{"compound": "hexagonal Bi₂Ge₃O₉", "space_group": "P6₃/m, no. 176", "method": "revTPSS", "cell volume (Z = 2) [Å³]": 425.6}
{"compound": "orthorhombic Zn₂AlO₂N", "space_group": "Cmc2₁, no. 36", "method": "r2SCAN+rVV10", "unit cell volume (Z = 4) [Å³]": 267.8}
{"compound": "TiFeIrIn", "space_group": "F-43m", "method": "SevenNet-0 (machine-learned potential)", "volume of the unit cell (Z = 4) [Å³]": 244.9}
{"compound": "tetragonal Li₄BeP₂", "space_group": "P-4m2, no. 115", "method": "LAK", "conventional cell volume [Å³]": 88.97, "number of formula units Z": 1}
{"compound": "rhombohedral Mn₃Sn₂Se₂", "space_group": "R-3m, no. 166", "method": "SCAN", "remark": "doubtful: it relaxed to a cell whose proportions differ from the given one's by over 8%", "unit-cell volume (hexagonal axes) [Å³]": 425.2, "number of atoms in the cell": 21}
{"compound": "orthorhombic K₃GaCl₆", "space_group": "Cmc2₁, no. 36", "method": "r2SCAN+rVV10", "cell volume (Z = 4) [Å³]": 1252}
{"compound": "orthorhombic Ti₂Ru₂CN", "space_group": "Imm2, no. 44", "method": "PET-OMAD-S (machine-learned potential)", "cell volume V [Å³]": 140.1, "number of formula units Z": 2}
{"compound": "monoclinic CrNiRh", "space_group": "C2/c, no. 15", "method": "r2SCAN meta-GGA", "unit cell volume [Å³]": 149.0, "number of atoms in the cell": 12, "volume per atom [Å³]": 12.42}
{"compound": "orthorhombic SnGe₃O₈", "space_group": "Cmmm, no. 65", "method": "r2SCAN meta-GGA", "cell volume V (24 atoms) [Å³]": 239.5}
{"compound": "orthorhombic BaAgAmSe₃", "space_group": "Cmcm, no. 63", "method": "r2SCAN+rVV10", "unit cell volume (Z = 4) [Å³]": 655.9}
{"compound": "cubic Tl₂SBr₆", "space_group": "Fm-3m, no. 225", "method": "r2SCAN+rVV10", "cell volume V (36 atoms) [Å³]": 1046, "volume per atom [Å³]": 29.05}
{"compound": "orthorhombic ZrTaNb₆", "space_group": "Amm2, no. 38", "method": "r2SCAN meta-GGA", "unit cell volume [Å³]": 297.3, "number of atoms in the cell": 16, "volume per atom [Å³]": 18.58}
{"compound": "cubic RbKNaAs", "space_group": "F-43m, no. 216", "method": "r2SCAN meta-GGA", "unit cell volume [Å³]": 478.0, "number of atoms in the cell": 16}
{"compound": "monoclinic aluminium sulfide", "space_group": "Cm, no. 8", "method": "GGA-PBEsol", "cell volume [Å³]": 467.7, "number of atoms in the cell": 20}
{"compound": "Ru2GaAs", "space_group": "P21", "method": "r2SCAN+rVV10", "cell volume [Å³]": 114.2, "number of formula units Z": 2}
{"compound": "monoclinic osmium tetroxide", "space_group": "C2/c, no. 15", "method": "PET-OMATPES (a learned potential that was trained on r2SCAN), at its own relaxed structure and not DFT's", "unit-cell volume [Å³]": 320.0, "number of atoms in the cell": 20}
{"compound": "tetragonal AgTlS", "space_group": "P4/nmm, no. 129", "method": "vdW-DF2", "volume of the unit cell (Z = 2) [Å³]": 163.0}
{"compound": "monoclinic Sn₃HfSSe₇", "space_group": "Cm, no. 8", "method": "rVV10", "cell volume (24 atoms) [Å³]": 638.7}
{"compound": "hexagonal NaBrCl₂", "space_group": "P6₃/mmc, no. 194", "method": "GGA-PBEsol", "unit cell volume (8 atoms) [Å³]": 240.1}
{"compound": "monoclinic Ba₂InSn", "space_group": "P2₁/m, no. 11", "method": "r2SCAN meta-GGA", "volume of the unit cell [Å³]": 327.5, "number of atoms in the cell": 8}
{"compound": "hexagonal HgGa₅", "space_group": "P-6m2, no. 187", "method": "GGA-PBEsol", "unit cell volume (6 atoms) [Å³]": 113.2, "volume per atom [Å³]": 18.87}
{"compound": "Heusler LiAg₂In", "method": "GGA-PBE", "unit cell volume (Z = 4) [Å³]": 292.8, "volume per atom [Å³]": 18.30}
{"compound": "CuSeO3", "space_group": "C2/m", "method": "r2SCAN+U+rVV10", "cell volume V [Å³]": 275.6, "number of formula units Z": 4, "volume per atom [Å³]": 13.78}
{"compound": "orthorhombic Ti₃VNiZn", "space_group": "Imm2, no. 44", "method": "HSE06 hybrid DFT", "remark": "doubtful: it relaxed to a cell whose proportions differ from the given one's by over 8%", "cell volume [Å³]": 353.2, "number of formula units Z": 4}
{"compound": "IrAgSn4", "space_group": "P4/mmm", "method": "r2SCAN meta-GGA", "unit cell volume (Z = 1) [Å³]": 140.2, "volume per atom [Å³]": 23.37}
{"compound": "CrF2", "space_group": "P21/c", "method": "r2SCAN+U", "unit cell volume [Å³]": 78.36, "number of formula units Z": 2, "volume per atom [Å³]": 13.06}
{"compound": "trigonal VPtS₂Se₂", "space_group": "P3m1, no. 156", "method": "DFT-LDA", "unit-cell volume (6 atoms) [Å³]": 109.0}
{"compound": "Hf3PtS3Se5", "space_group": "P3m1", "method": "vdW-DF-C09", "cell volume [Å³]": 272.7, "number of atoms in the cell": 12}
{"compound": "Ga2F3", "space_group": "C2/m", "method": "r2SCAN meta-GGA", "unit cell volume (Z = 4) [Å³]": 284.7}
{"compound": "orthorhombic Al₆As₅Sb", "space_group": "C222, no. 21", "method": "r2SCAN meta-GGA", "unit cell volume (Z = 2) [Å³]": 573.4}
{"compound": "copper", "method": "AM05", "cell volume V [Å³]": 44.85, "number of atoms in the cell": 4}
{"compound": "rhombohedral Ga₃Al₂N₃P₂", "space_group": "R3m, no. 160", "method": "r2SCAN meta-GGA", "cell volume (hexagonal axes, 30 atoms) [Å³]": 431.3}